DFT-PBEsol predicts that Ni3Pd3Co4 [P3m1] (uniaxial [11-20] strain of +1%) has a calculated band gap of 0.00 eV.
DFT-r2SCAN gives Sn4Pt2SrBa [Amm2] an imaginary part of the interband dielectric function at 3 eV of 13 and an imaginary part of the interband dielectric function at 5 eV of 6.5.
DFT-r2SCAN gives PdAgF3 [P21/m] (at T = 300 K) a 50% quantile of the κ_L-weighted phonon frequency distribution for a 100 nm grain size of 57 cm⁻¹ and a 90% quantile of the κ_L-weighted phonon frequency distribution for a 100 nm grain size of 383 cm⁻¹.
Experiment gives Y2O3 (C2/m) a refractive index of 1.97 (B, at 589 nm). Experiment gives Y2O3 (Ia-3) an electronic permittivity of 3.64. DFT-r2SCAN gives monoclinic Y2O3 [C2/m] a lowest zone-centre optic mode frequency (negative when imaginary) of 92.11 cm⁻¹, an average high-frequency dielectric constant of 4.035 and a directionally averaged long-wavelength refractive index of 2.009.
DFT-r2SCAN gives Sn2Ni9W [P4/mmm] a volume-normalised absorption cross-section of a small spherical particle in water over 400–700 nm of 13 μm²/μm³ and a volume-normalised absorption cross-section of a small spherical particle in water over 700–1350 nm of 3.1 μm²/μm³.
DFT-r2SCAN predicts that BeGeN2 [I-42d] has a strongest IR peak position of 687 cm⁻¹, an absolute infrared intensity of the most intense band of 1303 km/mol, a total integrated IR intensity of 3880 km/mol and a max. polar LO freq. of 924 cm⁻¹.
DFT-r2SCAN predicts that SrIrInGa [R3m] has an ε_1 at 633 nm of -7.0 and an ε_2 at 633 nm of 14.
r²SCAN with HSE06 band edges gives a missing oxygen atom (v_O) in ScYO3 [Ibca] (16f (0.12, 0.11, 0.16)) (remark: further charges may be stable) a N_unpaired (q = +2) of 0.00, a N_unpaired (q = +1) of 1, a N_unpaired (q = 0) of 0.00, a N_unpaired (q = -1) of 1 and a N_unpaired (q = -2) of 2.
DFT-r2SCAN gives Al5IrNi2Co2 [P2/m] a D(E) averaged from about 0.2 eV below to about 0.2 eV above E_F of 0.276 states/eV per atom, a degree of spin polarisation around E_F of 15.20 % and a largest atomic spin magnetic moment of 0.946 Bohr magnetons.
DFT-r2SCAN predicts that V3MnS8 [P63mc] (remark: may be too low, without LO-TO splitting) has a maximum phonon wavenumber of 424 cm⁻¹.
DFT-PBEsol gives Ca4AsSbO [I4mm] a compression modulus of 54 GPa.
r²SCAN+U+rVV10 shifted to the HSE06 gap gives MoH2Br6 [P-1] a refractive index at 589 nm at 36° to the c axis of 2.15, a refractive index at 589 nm for light polarized at 38° to b of 2.06 and a RI at 589 nm (vibration direction 23° from a) of 2.09.